Q: What does r2SCAN give for ZrSnO4 (Pc)?
A: The density is 6.41 g/cm³, the decomposition energy (negative if stable) is 43 meV per atom and the crystal binding energy relative to isolated atoms is 6.15 eV per atom.

Q: What does r2SCAN give for Mo$_{2}$Ni$_{6}$P$_{3}$ (Pmmn, #59)?
A: The number of electrons in occupied 4d states per Mo atom is 5.5, the molybdenum 4d band centre (filled states only, Fermi level at zero) is -3.11 eV, the number of electrons in occupied 3d states per Ni atom is 8.8, the nickel 3d band centre (filled states only, Fermi level at zero) is -2.30 eV, the number of electrons in occupied 3p states per P atom is 3.7 and the phosphorus 3p band centre (filled states only, Fermi level at zero) is -5.90 eV.